Calculated properties

crystal; symmetry; system; expt.; theory; remark; result
C₁₀H₈ClN₃O₄; #4; -; -; r2SCAN+rVV10; -; "nearest neighbours (H–N) 1.06 Å; nearest neighbours (C–H) 1.07 Å; nearest neighbours (O–N) 1.22 Å; nearest neighbours (C–O) 1.25 Å; nearest neighbours (C–C) 1.36 Å; nearest neighbours (C–Cl) 1.73 Å"
AuCu₂F₈; #12; -; -; r2SCAN+U+rVV10; -; "sizes of spin moments (with spin-orbit coupling, Cu) 0.57 μB; net spin moment (with spin-orbit coupling) 1.05 μB per formula unit"
6H-SiC; P63mc; -; -; r2SCAN shifted to the HSE06 gap; -; "onset of direct absorption at 1 per μm 4.63 eV; calculated onset above band gap 1.72 eV; onset of direct absorption at 10 per μm 5.46 eV; direct absorption at 589 nm 0.00 per μm; efficiency of an ideal solar cell 0.5 μm thick by direct absorption 0.0 %"
Ga₂CuPdLa; #119; -; -; r2SCAN; -; "plasma frequency 4.75 eV; rms Fermi velocity 4.29 ×10⁵ m/s; resistivity times mean free path 10.9 ×10⁻¹⁶ Ω m²; lowest plasma frequency 4.57 eV; highest plasma frequency 5.11 eV; resistivity times mean free path along best axis 10.8 ×10⁻¹⁶ Ω m²"
AuGaAl; F-43m; -; -; r2SCAN; -; "wavelength (dip in reflectance) 530 nm; reflectance (dip in reflectance) 32 %"
SnCoLi₂O₄; #5; -; -; r2SCAN+U shifted to the HSE06 gap; -; "onset of direct absorption at 1 per μm 3.76 eV; calculated onset above band gap 0.87 eV; onset of direct absorption at 10 per μm 4.76 eV; direct absorption at 589 nm 0.00 per μm; efficiency of an ideal solar cell 0.5 μm thick by direct absorption 1.0 %"
AlHf₂N; #166; -; -; r2SCAN; metallic, and in good metals electrons carry most of the heat; "electronic thermal conductivity by Wiedemann Franz at 300 K (PBEsol) 33 W/(m K); bulk over shear modulus 1.66; longitudinal sound speed 5.23 km/s; transverse sound speed 3.02 km/s; mean sound speed 3.35 km/s; Debye temperature 399 K; minimum lattice thermal conductivity 1.0 W/(m K)"
C₆H₄B₂O₄; #61; -; -; r2SCAN+rVV10; -; "electrons per atom (filled shells, O 2p) 4.6; band centre from the valence band top (filled shells, O 2p) -5.51 eV"
C₅FeS₅; #15; at p = 6 GPa; -; LDA; -; mean electron mass 4.42 m_e
Sr2MnTiO6; Pm-3m; -; -; HSE06; -; calculated least direct gap 1.95 eV
Cr₂GeN; #63; -; -; r2SCAN; -; volume 11.7 Å³/atom
Al₂In₃P₃Sb₂(010) slab; #8; film 6.3 angstroms in thickness; -; PBEsol+D3(BJ); -; surface ionization energy 5.07 eV
NpBa₂K₃Se₆; #12; -; -; r2SCAN+rVV10; -; "mean Bader basin volume (K) 22.7 Å³; mean Bader basin volume (Ba) 28.2 Å³; mean Bader basin volume (Np) 19.9 Å³; mean Bader basin volume (Se) 42.4 Å³"
GaMg₈(110) slab; #139; top layer Mg₂Ga, then 3 Mg; -; r2SCAN; -; work function 3.64 eV
hexagonal Y₂O₃; #164; at a temperature of 300 K; "Y2O3 (bixbyite, Ia-3): thermal conductivity 13.6 W/(m K) (303 K, undoped); Y2O3 (cubic, Ia-3): thermal conductivity 14 W/(m K) (polycrystal, 300 K)"; r2SCAN; -; "lattice thermal conductivity (a) 5.8 W/(m K); lattice thermal conductivity (b) 5.8 W/(m K); lattice thermal conductivity (c) 5.9 W/(m K)"
rock-salt VN(210) slab; -; top layer VN, then VN; -; r2SCAN; -; moment within spheres of topmost atoms (V) 0.69 μB
AlY₄Se₃; #65; -; -; r2SCAN+rVV10; -; energy of formation -1.64 eV/atom
ordered Mg₀.₅Zn₀.₅Te; #31; -; -; r2SCAN; signs depend on the cell's orientation; "second-harmonic coefficient (d31) -27.6 pm/V; second-harmonic coefficient (d32) 24.3 pm/V; second-harmonic coefficient (d33) -1.21 pm/V"
Rb3PbNp2O9; P-3m1; 237Np Mössbauer spectrum; -; r2SCAN; -; isomer shift against NpAl2 (Np) -55 mm/s
La₃PI₃; #214; -; -; r2SCAN+rVV10; -; "states at the Fermi level per eV per atom of its element (La 5d) 1.03; states at the Fermi level per eV per atom of its element (La 4f) 0.18; states at the Fermi level per eV per atom of its element (P 3p) 0.058; states at the Fermi level per eV per atom of its element (I 5p) 0.058"
Pt₄Ca₅Li₄; #87; -; -; r2SCAN; -; "interband ε2 (3 eV) 7.9; interband ε2 (5 eV) 4.6"
In (101)/Pt₂Si (101); -; -; -; r2SCAN+rVV10; -; spacing 1.92 Å
K3LaTh2Te6; C2/m; -; -; r2SCAN+rVV10; -; calculated band gap with spin-orbit coupling 0.00 eV
K₃YB₂O₆; #164; -; -; r2SCAN shifted to the HSE06 gap; -; "refractive index at 589 nm (across c) 1.64; refractive index at 589 nm (along c) 1.60"
Mg₁₇YCa; #160; -; -; r2SCAN; -; bulk modulus 38 GPa
ZnS; #186; at p = 10 GPa; ZnS (phase not stated) at ambient pressure: band gap 3.6 eV (300 K); HSE06; -; calculated band gap 3.91 eV
W₄V₃C₂N₅; #156; Si_C center (site 1 of 2), 16.7% Si doping; -; PBEsol; -; density of states within about 0.4 eV of the Fermi level 0.308 states/eV per atom
triclinic V₂Mg₂O₇; -; Al_Mg center, 2i, frac. coords. 0.01 0.29 0.08, growth conditions minimizing the defect's E_form; -; r2SCAN with HSE06 band edges; further charges may be stable; formation energy with Fermi level in mid gap -0.58 eV
TiSrSi₂O₇; #63; -; -; r2SCAN; -; "strongest infrared line 951 cm-1; strongest infrared line's intensity 2172 km/mol; total infrared intensity 8894 km/mol; highest polar longitudinal frequency 1304 cm-1"
AgBaSeI; #166; -; -; r2SCAN+rVV10; -; "mean Bader charge (Ag) 0.28 e; mean Bader charge (Ba) 1.43 e; mean Bader charge (Se) -0.99 e; mean Bader charge (I) -0.72 e"
Y2As4O9; P-1; -; -; HSE06; -; "calculated least direct gap 4.48 eV; calculated band gap with spin-orbit coupling 4.38 eV"
Al₂SrO₄; #5; -; -; r2SCAN; signs depend on the cell's orientation; "electrons' part of the Pockels coefficient (r43) -0.26 pm/V; electrons' part of the Pockels coefficient (r22) -0.05 pm/V; electrons' part of the Pockels coefficient (r32) -0.26 pm/V; electrons' part of the Pockels coefficient (r12) 0.04 pm/V; electrons' part of the Pockels coefficient (r41) 0.09 pm/V; electrons' part of the Pockels coefficient (r63) 0.09 pm/V"